Simulation summary

- Cs2RbGe2Br7 [C2/m], point defect V_Cs: r2SCAN+rVV10 with HSE06 band edges charge-state transition level (-/0) referenced to the VBM 0.01 eV, charge-state transition level (-/0) under the CBM 1.76 eV
- Ba2Al2O5 [Imma], point defect O_i: DD-RSH-CAM (remark: further charges may be stable; The perfect crystal gains by a distortion that a defect or a carrier set off in another calculation, so it is probably unstable at 0 K, and these numbers are for the undistorted form) charge-state transition level (2-/-) referenced to the VBM 2.38 eV, charge-state transition level (2-/-) under the CBM 3.22 eV
- Y2ScN3 [P-3m1], Mg on Y's site: r2SCAN with HSE06 band edges charge-state transition level (-/0) referenced to the VBM 0.00 eV, charge-state transition level (-/0) under the CBM 0.99 eV
- CdGaPS [R3m], Cd vacancy: r2SCAN with HSE06 band edges (remark: further charges may be stable) charge-state transition level (2-/-) referenced to the VBM 1.15 eV, charge-state transition level (2-/-) under the CBM 0.98 eV
- Mg2HfO4 [C2/m], point defect Cl_O, site 4i at 0.45 0 0.21: r2SCAN with HSE06 band edges (remark: further charges may be stable) charge-state transition level (0/+) referenced to the VBM 4.68 eV, charge-state transition level (0/+) under the CBM 0.80 eV
- bixbyite In2O3 [Ia-3], Ba on In's site, site 8a at 0 0 0: DD-RSH-CAM (remark: further charges may be stable) charge-state transition level (+/2+) referenced to the VBM 1.44 eV, charge-state transition level (+/2+) under the CBM 2.26 eV, charge-state transition level (0/+) referenced to the VBM 1.67 eV, charge-state transition level (0/+) under the CBM 2.03 eV, charge-state transition level (-/0) referenced to the VBM 1.81 eV, charge-state transition level (-/0) under the CBM 1.88 eV
- Y2ZnO4 [C2/m], point defect V_Y, site 4i at 0.11 0 0.45: HSE charge-state transition level (-/0) referenced to the VBM 1.21 eV, charge-state transition level (-/0) under the CBM 3.42 eV, charge-state transition level (3-/-) referenced to the VBM 1.83 eV, charge-state transition level (3-/-) under the CBM 2.80 eV
- Ho2Si4CN6 [P21/c], V on Ho's site, site 4e at 0.16 0.09 0.42: HSE (remark: 4f levels left out) charge-state transition level (+/2+) referenced to the VBM 0.10 eV, charge-state transition level (+/2+) under the CBM 4.32 eV, charge-state transition level (0/+) referenced to the VBM 0.79 eV, charge-state transition level (0/+) under the CBM 3.64 eV, charge-state transition level (-/0) referenced to the VBM 2.19 eV, charge-state transition level (-/0) under the CBM 2.24 eV